DFT results

| compound | space group | system | expt. | method | B0 [GPa] |
|---|---|---|---|---|---|
| Zn5Mo | Cmmm | - | - | r2SCAN meta-GGA | 130 |
| VTa2Se2S4 | R3m | - | - | r²SCAN+rVV10 | 51 |
| FeHf2 | Fd-3m | - | - | r2SCAN meta-GGA | 122 |
| RbSr2Nb3O10 | P4/mmm | - | - | r2SCAN meta-GGA | 100 |
| Pt3Fe | P63/mmc | - | - | r2SCAN meta-GGA | 244 |
| C15H17AgN2O2S | P-1 | - | - | r²SCAN+rVV10 | 13 |
| AlNi2Zr3N | Fd-3m | - | - | r2SCAN meta-GGA | 169 |
| CeB2C | R-3m | nonmagnetic calculation | - | r2SCAN meta-GGA | 166 |
| ordered PbS0.25Te0.25Se0.5 | P21/m | - | - | PET-OMAD-S (machine-learned potential) | 47 |
| Hf3Ru3SiAs2 | P-62m | - | - | r2SCAN meta-GGA | 213 |
| ZnFe6V5 | Immm | - | - | r2SCAN meta-GGA | 127 |
| Zr6Sb2P | P-62m | - | - | r2SCAN meta-GGA | 126 |
| ZnNi3Ti2 | P-3m1 | - | - | r2SCAN meta-GGA | 172 |
| Bi2Ba4O | I4mm | - | - | r2SCAN meta-GGA | 32 |
| Rh5CuGa6 | Immm | - | - | r2SCAN meta-GGA | 191 |
| InSI | Pmmn | - | - | r²SCAN+rVV10 | 23 |
| BeCdS2 | I-42d | - | - | r2SCAN meta-GGA | 77 |
| AuBaS6 | P-1 | - | - | r²SCAN+rVV10 | 28 |
| MnTe | P4/nmm | - | MnTe (P63/mmc): bulk modulus = 54 GPa | r²SCAN+rVV10 | 19 |
| InAuAg2Sc4 | R-3m | - | - | r2SCAN meta-GGA | 92 |
| In2CuNi3Hf2 | P3m1 | - | - | r2SCAN meta-GGA | 150 |
| ordered Hf0.5Zr0.5O2 | P21/c | - | - | r2SCAN meta-GGA | 220 |
| Rb2HCl | P4/mmm | - | - | PET-OMAD-S (machine-learned potential) | 14 |
| CsLiCdP2O7 | Pmc21 | - | - | r2SCAN meta-GGA | 50 |